Y$_{3}$RuTl$_{3}$Ge$_{2}$ (space group P$\bar{6}$2m, No. 189) by optB88-vdW → unit-cell volume (Z = 1) 211.9 Å³
PdPt3Ag (space group C2/c) by EAM (force field) → unit-cell volume (Z = 4) 299.5 Å³
NaLiB2Br8 (space group Amm2) by PET-MAD-S 1.6 (machine-learned potential) → unit-cell volume 773.1 Å³, number of formula units Z 2
ZrSn$_{3}$O$_{8}$ (space group P2$_{1}$2$_{1}$2, No. 18) by r2SCAN → unit-cell volume (24 atoms) 289.4 Å³, volume per atom 12.06 Å³
K$_{2}$PaSbO$_{6}$ (space group Fm$\bar{3}$m, No. 225) by r2SCAN → unit-cell volume 576.8 Å³, number of atoms in the cell 40
Cd2SSe (space group P3m1) by Stillinger-Weber (force field) → unit-cell volume 209.8 Å³, number of formula units Z 2
Li$_{2}$GeSe$_{3}$ (space group Imm2, No. 44) by PET-OMat-S (machine-learned potential) → unit-cell volume (Z = 2) 291.1 Å³
Tl$_{4}$PbTe$_{3}$ (space group I4/mcm, No. 140) by PBE0 → unit-cell volume 1069 Å³, number of atoms in the cell 32